DFT (r2SCAN) predicts that a (110)-oriented Fe₄Ga surface (No. 87) (top layer a half-occupied layer of Ga, then Fe) has an E_vac − EF of 4.5 eV.

DFT (r2SCAN) gives ZrRu₂O₅ (No. 63) an atomic volume of 12 Å^3/atom.

DFT (r2SCAN) gives Sr2TiO(AsO4)2 (Cc) an E_hull of 0.0 meV per atom, an E_coh per atom of 5.35 eV per atom and a mass density of 4.67 g/cm3.

r2SCAN+rVV10 gives MnGaSe₃ (No. 36) (temp. 600 K) a third- to second-order force ratio F3/F2 in percent at classical thermal displacements of 28, a 4ph percentage of the scattering rate of heat-carrying modes of 13 and a 100 × κC/(κP + κC) of 7.